Calculated properties

Within r2SCAN+SOC, tetragonal SrFeC [P4/nmm, no. 129] is found to have a magnetic anisotropy constant of 0.12 MJ/m³ and a magnetic anisotropy energy of 0.040 meV per magnetic atom.
Within LDA, Ge substituting for O in rock-salt CaO [Fm-3m] (1 in 27) is found to have a net spin moment of the cell of 2 μB and a largest spin moment on one atom of 1.329 μB.
Within r2SCAN+rVV10, monoclinic Tl<sub>2</sub>PaSn<sub>2</sub>S<sub>6</sub> [C2/m, no. 12] is found to have a wavelength (dip in reflectance) of 540 nm and a reflectance (dip in reflectance) of 25 %.
SrCu2GaF8 [P-1] was studied in HSE06, where its theoretical gap of one spin equals 4.95 eV.
Ce2Os2Si2C [C2/m] was studied in r2SCAN, where its sizes of spin moments (with spin-orbit coupling, Ce) equals 0.82 μB and its net spin moment (with spin-orbit coupling) equals 2.03 μB per formula unit.
Within r2SCAN, the (012) surface of TaGa2 [Pnma] is found to have a surface energy of 1.47 J/m2.
Within r2SCAN, BaTaF7 [P21/m] (at 300 K) is found to have a lattice thermal conductivity of 0.78 W/(m K), an isotopically pure lattice thermal conductivity of 0.78 W/(m K), a lattice thermal conductivity in 100 nm grains of 0.75 W/(m K), a lattice thermal diffusivity of 0.33 mm²/s, an isochoric heat capacity of 2.38 MJ/(m³ K) and a heat capacity weighted anharmonic linewidth percent of frequency of 7.9.
monoclinic LiSrLaMg<sub>3</sub>N<sub>4</sub> [C2/m, no. 12] was studied in r2SCAN, where its density equals 4.30 g/cm³, its energy above competing phases equals 53 meV/atom and its cohesive energy equals 4.08 eV/atom.
Within G0W0 with spin-orbit coupling, tetragonal ZnSbAsO<sub>6</sub> [P4<sub>2</sub>nm, no. 102] is found to have a theoretical band gap of 2.94 eV.
TiSnTe4 [P2/m] was studied in r2SCAN+rVV10, where its states at Fermi level with spin-orbit coupling equals 0.32 per eV per atom.
cubic PbVO3 [Pm-3m] was studied in r2SCAN+U, where its states at the Fermi level per eV per atom of its element (Pb 6s) equals 0.004, its states at the Fermi level per eV per atom of its element (Pb 6p) equals 0.052, its states at the Fermi level per eV per atom of its element (V 3d) equals 1.06 and its states at the Fermi level per eV per atom of its element (O 2p) equals 0.12.
orthorhombic CaY<sub>2</sub>Ag<sub>3</sub>In<sub>3</sub> [Amm2, no. 38] was studied in r2SCAN, where its absorption of a small sphere in water (400 to 700 nm) equals 18 μm²/μm³ and its absorption of a small sphere in water (700 to 1350 nm) equals 4.8 μm²/μm³.
Within r2SCAN, Reuss's bound at 300 K, half-Heusler FeTiTe is found to have a Reuss bulk modulus at 300 K by r2SCAN of 151.7 GPa.
Within r2SCAN, monoclinic CsCaAsO<sub>4</sub> [P2<sub>1</sub>/m, no. 11] is found to have a mean Bader charge (Cs) of 0.89 e, a mean Bader charge (Ca) of 1.63 e, a mean Bader charge (As) of 2.73 e and a mean Bader charge (O) of -1.31 e.
Within r2SCAN, rhombohedral La<sub>3</sub>MgRh<sub>8</sub> [R3m, no. 160] is found to have a field gradient Vzz (Mg) of -0.20 ×10²¹ V/m², a field gradient's asymmetry (Mg) of 0.00, a quadrupole coupling size (Mg) of 0.986 MHz and a highest NQR line (Mg) of 0.296 MHz.
Within r2SCAN+rVV10, tetragonal ZrO<sub>2</sub>(100) deposited on CrSi<sub>2</sub>(10-10) is found to have a shortest distance across of 1.73 Å.
Within r2SCAN with HSE06 band edges, a native lanthanum interstitial in X1-lanthanum monosilicate is found to have a zero phonon line (hole capture at charge +2) of 4.38 eV, a relaxation energy (hole capture at charge +2) of 0.76 eV, a mean phonon energy (hole capture at charge +2) of 56 meV, a lower bound on the Huang Rhys factor (hole capture at charge +2) of 13.6, a classical barrier to nonradiative capture (hole capture at charge +2) of 4.27 eV and an emission peak if radiative (hole capture at charge +2) of 3.61 eV.
Within r2SCAN, Mn3Ru4Al [Pmmm] is found to have a resistivity times mean free path along worst axis of 17.9 ×10⁻¹⁶ Ω m² and a spin polarisation of current of 25 %.
Within r2SCAN+SOC, monoclinic thallous carbonate [C2/m, no. 12] is found to have a r2SCAN gap with the coupling of 2.95 eV.
Within HSE06, an oxygen-site vacancy next to a scandium dopant on a hafnium site in ordered Hf<sub>0.5</sub>Zr<sub>0.5</sub>O<sub>2</sub> [Pc, no. 7] (atomically ordered alloy) is found to have a transition level above valence band (-1/-2) of 5.32 eV, a transition level below conduction band (-1/-2) of 0.27 eV, a transition level above valence band (-2/-3) of 5.35 eV and a transition level below conduction band (-2/-3) of 0.23 eV.
Within r2SCAN, cubic Y<sub>2</sub>Rh<sub>6</sub>Si [Fm-3m, no. 225] is found to have an elastic constant (C11) of 272 GPa, an elastic constant (C12) of 128 GPa and an elastic constant (C44) of 44.1 GPa.
monoclinic Ca<sub>4</sub>H<sub>6</sub>BrCl [C2/m, no. 12] (uniaxial strain ε = +3% along [010]) was studied in PBEsol, where its theoretical band gap equals 1.36 eV.
VNb2 [I4/mmm] was studied in LDA (remark: without LO-TO splitting), where its highest zone-center phonon equals 210 cm-1.
Within rVV10, an isolated sheet of monoclinic HfSn<sub>3</sub>S<sub>5</sub>Se<sub>3</sub> [Pm, no. 6] (1L) is found to have a surface electron affinity of 5.96 eV.
A native strontium interstitial in orthorhombic strontium tellurate [Pbcn, no. 60] was studied in r2SCAN with HSE06 band edges (remark: further charges may be stable), where its emission width at 300 K (hole capture at charge 0) equals 0.67 eV.
monoclinic BaSiAs<sub>2</sub>O<sub>8</sub> [C2/m, no. 12] was studied in r2SCAN (remark: doubtful), where its hole mass (harmonic mean over directions) equals 2.277 m_e.
CuInSe<sub>2</sub>(101) on a CuAlSe<sub>2</sub>(101) substrate was studied in r2SCAN+rVV10 with HSE06 band edges (remark: not checked against measurements), where its valence offset (film less substrate) equals 0.31 eV and its conduction offset (film less substrate) equals -1.25 eV.
Within r2SCAN, rhombohedral Ag<sub>3</sub>SF [R3, no. 146] (remark: signs depend on the cell's orientation) is found to have an electrons' part of the Pockels coefficient (r51) of 1.08 pm/V, an electrons' part of the Pockels coefficient (r13) of 1.07 pm/V, an electrons' part of the Pockels coefficient (r11) of -1.86 pm/V, an electrons' part of the Pockels coefficient (r22) of 1.89 pm/V, an electrons' part of the Pockels coefficient (r33) of -0.40 pm/V and an electrons' part of the Pockels coefficient (r41) of 0.00 pm/V.
Within r2SCAN, orthorhombic SrAuCd [Pnma, no. 62] is found to have a shear modulus of 19.0 GPa, a Young's modulus of 50.7 GPa, a Poisson ratio of 0.34, a density of 8.43 g/cm³, a hydrostatic bulk modulus of 51.1 GPa and a universal anisotropy index of 0.57.
Within r2SCAN+rVV10, tetragonal Cs<sub>9</sub>InO<sub>4</sub> [I4/mcm, no. 140] is found to have an electrons per atom (filled shells, O 2p) of 5.2 and a band centre from the Fermi level (filled shells, O 2p) of -2.93 eV.
Within r2SCAN, tetragonal ScCoSn [P4/nmm, no. 129] is found to have a mean Bader basin volume (Sc) of 12.2 Å³, a mean Bader basin volume (Co) of 15.7 Å³ and a mean Bader basin volume (Sn) of 29.9 Å³.
Within r2SCAN+U+rVV10, monoclinic K<sub>3</sub>TlFe<sub>2</sub>Cl<sub>9</sub> [Cm, no. 8] is found to have an energy above hull of 71 meV/atom, a density of 3.09 g/cm³ and a formation energy with spin-orbit coupling of -1.538 eV/atom.